DFT results

r²SCAN predicts that YAg2Ga2 (I4/mmm, No. 139) has a formation energy of -0.40 eV per atom.

r²SCAN predicts that a (001)-oriented surface of CuMn3(PO4)4 (Pm, No. 6) (O termination above P, O, 2 O and Cu and, on the other side, O termination above P, O, 2 O and Mn) (remark: The work function lies outside the usual range, so it may be wrong) has a mean surface energy of 1.13 J/m² and a mean tensile surface stress averaged over directions of 1.6 N/m.

r²SCAN gives melt-quenched amorphous W-Si (40 at.% Si, balance W) (remark: a learned potential made the glass) a harmonic heat capacity (500 K) of 0.197 J/(g K) and a harmonic heat capacity (600 K) of 0.199 J/(g K).

r²SCAN gives Sc5Zn (C2/m) an electrons per atom (filled shells, Sc 3d) of 1.9, a band centre from the Fermi level (filled shells, Sc 3d) of -0.92 eV, an electrons per atom (filled shells, Zn 3d) of 9.9 and a band centre from the Fermi level (filled shells, Zn 3d) of -7.16 eV.

r²SCAN+rVV10 shifted to the HSE06 gap predicts that Ba(SCN)Cl·H2O (Pnma, No. 62) has an onset of direct absorption at 1 per μm of 6.21 eV, a computed onset above band gap of 0.08 eV, an onset of direct absorption at 10 per μm of 6.23 eV, a direct absorption at 589 nm of 0.00 per μm and an efficiency of an ideal solar cell 0.5 μm thick by direct absorption of 0.0 %.

r²SCAN predicts that MgTiPt2Sb2 (I-42d, No. 122) has a r2SCAN gap without the coupling of 0.79 eV.

DD-PBE0 predicts that substitutional titanium on the aluminum site (site 2 of 2) in GaAl6P7 (R3, No. 146) (1 in 12) has a computed gap between filled and empty levels of 1.142 eV, a net spin moment of the cell of 1 μB and a largest spin moment on one atom of 0.801 μB.

r²SCAN predicts that Ga3NPAs (Imm2, No. 44) (on the lattice of Al3NPAs) (remark: without LO-TO splitting) has a highest zone-center phonon frequency of 484 cm⁻¹.

GGA-PBEsol gives a neutral vacancy on the tellurium sublattice (site 1 of 3) in ordered CdSe0.5Te0.5 (Pm, No. 6) (24-atom cell, from the pure elements) a formation energy of 2.45 eV.

r²SCAN with spin–orbit coupling gives electrons in α-Bi2O3 (P21/c) a Seebeck coefficient at 300 K (doping 1e+18 per cm³) of -532 μV/K, a Seebeck coefficient at 300 K (doping 1e+19 per cm³) of -337 μV/K, a Seebeck coefficient at 300 K (doping 1e+20 per cm³) of -170 μV/K and a Seebeck coefficient at 300 K (doping 1e+21 per cm³) of -60 μV/K.

r²SCAN gives CaYAgGe (F-43m, No. 216) a unscreened plasma energy of free electrons of 3.82 eV, a lowest plasmon of 12.17 eV, a sunlight absorbed by an opaque piece of 47 %, a daylight through a 10 nm film of 29 % and a mean interband ε2 from 800 to 2500 nm of 17.

r²SCAN predicts that the (010) surface of Sr3CaCu4O8 (Pmmm) (ending in Cu4O4 over Sr3CaO4, from the bulk band edges) has a surface ionization energy of 5.97 eV.

r²SCAN gives ordered Hf0.5Ti1.5Ge (P-3m1, No. 164) a formation energy of -0.54 eV per atom.

LDA predicts that NbIrSi (F-43m) (remark: without LO-TO splitting) has a highest zone-center phonon frequency of 291 cm⁻¹.

r²SCAN predicts that ordered Hf0.75Zr0.25O2 (P-1, No. 2) has an electron Frohlich coupling of 2.93, an electron polaron binding of 246 meV, an electron polaron mass of 3.7 m_e, a hole Frohlich coupling of 3.59, a hole polaron binding of 304 meV and a hole polaron mass of 6.4 m_e.

r²SCAN gives CdCr2Se4 spinel a mean electron effective mass of 0.52 electron masses.

r²SCAN with HSE06 band edges predicts that a substitutional sulfur impurity in Ge-I (in the growth that favours it most) (remark: further charges may be stable) has a formation energy with Fermi level in mid gap of 2.14 eV.

r²SCAN predicts that EuCu4Ga (Cmmm, No. 65) has a field gradient Vzz (Eu) of 8.41 ×10²¹ V/m², a field gradient's asymmetry (Eu) of 0.29, a quadrupole coupling size (Eu) of 184 MHz, a highest NQR line (Eu) of 54.2 MHz, a field gradient Vzz (Ga) of -1.68 ×10²¹ V/m² and a field gradient's asymmetry (Ga) of 0.77.

r²SCAN gives Mn2CoGe (F-43m, No. 216) (+1.5% uniaxial strain along [001], other dimensions held) a mean distance to the nearest neighbour of 2.590 Å, a shortest distance from Mn to its first shell of neighbours of 2.590 Å and a longest distance from Mn to its first shell of neighbours of 2.590 Å.

r²SCAN gives NaGdGe2O6 (C2/c, No. 15) a mean spins with what they induce (Gd) of 7 μB.

r²SCAN+U predicts that Ba2Cu3O4Br2 (I4/mmm, No. 139) has a mean Bader charge (Ba) of 1.57 e, a mean Bader charge (Cu) of 1.11 e, a mean Bader charge (O) of -1.23 e and a mean Bader charge (Br) of -0.79 e.

r²SCAN with HSE06 band edges predicts that a vacancy on the oxygen sublattice in Bi2P4O13 (C2/c, No. 15) (site 8f at 0.11 0.49 0.39) has a zero phonon line (hole capture at charge -1) of 4.94 eV, a relaxation energy (hole capture at charge -1) of 1.15 eV, a mean phonon energy (hole capture at charge -1) of 69 meV, a classical barrier to nonradiative capture (hole capture at charge -1) of 3.10 eV, an emission peak if radiative (hole capture at charge -1) of 3.79 eV and an emission width at 300 K (hole capture at charge -1) of 0.71 eV.

r²SCAN predicts that La6Ru2Au (C2/m, No. 12) has a nearest neighbours (La–Ru) of 2.40 Å and a nearest neighbours (La–Au) of 3.06 Å.

PET-OMat-S+D3(BJ) (machine-learned potential) predicts that BaBF5 (Pmn21, No. 31) (+1.5% biaxial strain in the (001) plane) has an energy relative to the unstrained cell of 1.601 meV/atom and a mean in-plane stress, positive in tension of 1.191 GPa.

r²SCAN predicts that BaPdIn3 (I4mm) has a nearest neighbours (Pd–In) of 2.70 Å and a nearest neighbours (Ba–In) of 3.60 Å.

r²SCAN+rVV10 predicts that Ga2SeTe2 (R-3m, No. 166) (remark: doubtful: it relaxed to a cell whose proportions differ from the given one's by over 8%) has a lowest optical phonon at the zone centre (negative if imaginary) of -102.4 cm⁻¹.

r²SCAN+rVV10 gives Ba2OTe (Cmcm, No. 63) (at 300 K) a frequency below which heat is carried (50%) of 46 cm-1 and a frequency below which heat is carried (90%) of 224 cm-1.

r²SCAN+rVV10 predicts that TlCeI4 (C2/m, No. 12) has a net magnetic moment of 0.17 μB per atom.

GGA-PBEsol predicts that Cs4CrS4 (I-42m, No. 121) has a volume of 35.3 Å³ per atom.

r²SCAN+rVV10 predicts that Sr4TeSe3 (P2/c) has an isochoric specific heat at 298 K of 0.272 J/(g K).

HSE06 with spin–orbit coupling gives electrons in Sr2SnS4 (Ama2) a Seebeck coefficient at 900 K (doping 1e+18 per cm³) of -574 μV/K, a Seebeck coefficient at 900 K (doping 1e+19 per cm³) of -378 μV/K, a Seebeck coefficient at 900 K (doping 1e+20 per cm³) of -196 μV/K and a Seebeck coefficient at 900 K (doping 1e+21 per cm³) of -69 μV/K.

r²SCAN gives Hf2Ti3Bi (Fmmm) a net magnetic moment of 0.00 μB per atom.